Computed values

revPBE+D3 gives cubic Co$_{2}$FeGa (Fm$\bar{3}$m) a conventional cell volume of 180.2 Å³, a number of formula units Z of 4 and a volume per atom of 11.26 Å³. DFT (PBEsol) gives KLiO (Cmce) a conventional cell volume of 348.9 Å³ and a number of formula units Z of 8.